DFT results

Task: estimate the MEAM (force field) result for fcc Co.
Answer: volume of the unit cell 44.23 Å³ and number of atoms in the cell 4

Q: What does MEAM (force field) give for PtFe₈ [I4/mmm, tetragonal]?
A: The unit-cell volume is 218.0 Å³ and the number of atoms in the cell is 18.

Task: estimate the r2SCAN result for calcite CaCO₃ [R-3c, rhombohedral].
Answer: conventional cell volume (hexagonal axes, Z = 6) 370.3 Å³

Task: estimate the r2SCAN result for TiTa2Se4 [C2/m].
Answer: unit-cell volume 279.3 Å³ and number of formula units Z 2

Q: What does MS1 give for Zr₃MgAs [Pm-3m, cubic]?
A: The unit cell volume is 126.5 Å³ and the number of formula units Z is 1.

Task: estimate the PBE result for Pd [Fm-3m, cubic].
Answer: cell volume V 61.03 Å³ and number of atoms in the cell 4

Q: What does PBE+D3 give for NiLaC₂ [Amm2, orthorhombic]?
A: The conventional cell volume (8 atoms) is 109.1 Å³.

Q: What does r2SCAN give for TaZrN₃ [P6/mmm, hexagonal]?
A: The unit cell volume is 151.2 Å³ and the number of atoms in the cell is 10.

Q: What does PBE give for wurtzite AlN?
A: The unit cell volume is 42.38 Å³ and the number of formula units Z is 2.

Q: What does MACE-MPA-0 (machine-learned potential) give for InZrN2 [Fd-3m]?
A: The cell volume is 825.3 Å³ and the number of formula units Z is 16.

Task: estimate the MACE-MPA-0+D3(BJ) (machine-learned potential) result for SnInAgSe₄ [I-4, tetragonal].
Answer: volume of the unit cell (14 atoms) 384.2 Å³

Q: What does MACE-MPA-0 (machine-learned potential) give for ZrO₂ [P4₂/nmc, tetragonal]?
A: The unit-cell volume is 70.57 Å³ and the number of atoms in the cell is 6.

Task: estimate the WC result for NbTi₂Si₂ [P4/mbm, tetragonal].
Answer: unit cell volume (Z = 2) 152.0 Å³

Task: estimate the rev-vdW-DF2 result for WMoSeSTe2 [P3m1].
Answer: volume of the unit cell 132.0 Å³, number of formula units Z 1 and volume per atom 21.99 Å³

Q: What does r2SCAN+rVV10 give for CaAs [P-62m, hexagonal]?
A: The unit cell volume is 311.6 Å³, the number of atoms in the cell is 12 and the volume per atom is 25.97 Å³.

Task: estimate the PBE+U result for NiLi₃B₃O₇ [P-1, triclinic].
Answer: volume of the conventional unit cell (28 atoms) 268.8 Å³